mercury lead telluride (HgPbTe2) (#186) by WC → unit cell volume 317.5 Å³, number of atoms in the cell 8
calcium lanthanum platinum silicide (CaLaPt2Si4) (#38) by N12 → unit cell volume (16 atoms) 292.2 Å³
HfFeAuSi2 (I-4m2) by DFT (r2SCAN) → unit cell volume 148.5 Å³, number of formula units Z 2, volume per atom 14.85 Å³
ruthenium nickel silicide (Ru2NiSi6) (#71) by DFT (PBE) → conventional cell volume (Z = 2) 258.6 Å³, volume per atom 14.37 Å³
hafnium tantalum vanadium germanide (Hf2TaVGe2) (#71) by hybrid DFT (HSE06) → unit cell volume (12 atoms) 207.2 Å³
BaSrTl6 intermetallic (#123) by DFT (r2SCAN) → conventional cell volume 253.0 Å³, number of formula units Z 1
TiGaSn intermetallic (#1) by DFT (r2SCAN) → volume of the unit cell (69 atoms) 1463 Å³
InAu2SbBi2 (#8) by MACE-MPA-0 (machine-learned potential) → volume of the conventional unit cell (12 atoms) 333.3 Å³
magnesium beryllium zinc sulfide (MgBeZn2S4) (#160) by PET-OMAD-S (machine-learned potential) → unit cell volume (hexagonal axes, Z = 3) 449.2 Å³, volume per atom 18.72 Å³
Ti3RuZnCd intermetallic (#139) by hybrid DFT (HSE06) → unit cell volume (Z = 4) 384.7 Å³
Nb3Ru5Ni4 intermetallic (#47) by MACE-MPA-0 (machine-learned potential) → unit-cell volume 166.1 Å³, number of formula units Z 1
AgO (silver(II) oxide) (#131) by DFT (r2SCAN) → volume of the unit cell 57.99 Å³, number of formula units Z 2
TiHfSi2 (Pmmm) by PET-OMat-S (machine-learned potential) → conventional cell volume (4 atoms) 64.95 Å³
CoNiSn2 intermetallic (#58) by BLYP → cell volume V 147.8 Å³, number of atoms in the cell 8
RaGa2Te4 (I-4) by r²SCAN+rVV10 → unit cell volume (14 atoms) 529.6 Å³, volume per atom 37.83 Å³
lanthanum silver sulfide (La5AgS8) (#82) by DFT (r2SCAN) → unit cell volume 666.1 Å³, number of formula units Z 2
palladium vanadium telluride (PdVTe6) (#2) by r²SCAN+rVV10 → volume of the conventional unit cell (Z = 1) 217.1 Å³, volume per atom 27.14 Å³
Li3LaAg4 intermetallic (#166) by PET-OMAD-S (machine-learned potential) → conventional cell volume (hexagonal axes, Z = 3) 459.0 Å³
magnesium zinc oxide (MgZn2O3) (#156) by DFT (PBEsol) → unit cell volume 142.4 Å³, number of atoms in the cell 12
TiCuZnCd intermetallic (#47) by hybrid DFT (HSE06) → cell volume V (4 atoms) 63.97 Å³
Ge2SiSe4 (#14) by r²SCAN+rVV10 → unit cell volume (28 atoms) 721.8 Å³, volume per atom 25.78 Å³
In4PBiSb2 (Pmm2) by DFT (PBEsol) → cell volume 262.9 Å³, number of formula units Z 1
RbAu5 intermetallic (#191) by DFT (r2SCAN) → cell volume (6 atoms) 132.0 Å³
ordered In0.25Ga0.25Al0.5N (#6) by LAK → volume of the conventional unit cell (8 atoms) 96.90 Å³
Mg2Cu3Zn intermetallic (#166) by DFT (r2SCAN) → volume of the unit cell (hexagonal axes, 18 atoms) 259.7 Å³
Y2AuGe2 (C2/m) by DFT (r2SCAN) → unit cell volume 428.4 Å³, number of atoms in the cell 20
Sc4ZrRu intermetallic (#123) by DFT (r2SCAN) → unit cell volume 132.6 Å³, number of formula units Z 1
potassium copper tantalum sulfide (KCu2TaS4) (#40) by DFT (r2SCAN) → cell volume V (Z = 4) 758.1 Å³
ordered Sr0.5Ca0.5Se2 (#125) by hybrid DFT (HSE06) → conventional cell volume (12 atoms) 313.7 Å³, volume per atom 26.14 Å³
manganese palladium telluride (MnPd8Te2) (#12) by DFT (r2SCAN) → conventional cell volume (22 atoms) 369.8 Å³, volume per atom 16.81 Å³
TaVSn2 intermetallic (#107) by AM05 → conventional cell volume (8 atoms) 162.5 Å³, volume per atom 20.32 Å³
Bi2MgO6 (P42/mnm) by r²SCANh → cell volume (Z = 2) 225.5 Å³, volume per atom 12.53 Å³